Ba5IrGeBi [Fmmm] by r²SCAN → calculated density 6.34 g/cm³, E_coh 3.60 eV per atom